Simulation summary

r²SCAN predicts that cubic MnMoV2 [Fm-3m] has a reflectivity (450 nm) of 59 %, a reflectivity (550 nm) of 52 %, a reflectivity (633 nm) of 54 % and a reflectivity (650 nm) of 54 %.

r²SCAN predicts that tetragonal Ba4Pd2Pt [I-42d] has a reflectivity (450 nm) of 42 %, a reflectivity (550 nm) of 31 %, a reflectivity (633 nm) of 42 % and a reflectivity (650 nm) of 45 %.